Calculated properties

r²SCAN shifted to the HSE06 gap predicts that Np4PuS10 (I4/m) has a static index of refraction (electronic only) of 2.98, a high-frequency dielectric constant of 8.89, a refractive index at 589 nm of 3.49, a long-wavelength refractive-index anisotropy of 0.008, a birefringence at 589 nm of 0.103 and a photon energy at which the direct absorption coefficient reaches 1 μm⁻¹ of 1.77 eV.
r²SCAN+rVV10 shifted to the HSE06 gap gives Au$_{3}$F$_{8}$ (No. 14) a static index of refraction (electronic only) of 1.88, a high-frequency dielectric constant of 3.54, a refractive index at 589 nm of 1.95, a long-wavelength refractive-index anisotropy of 0.336, a birefringence at 589 nm of 0.391 and an Abbe number (ν$_{d}$) of 14.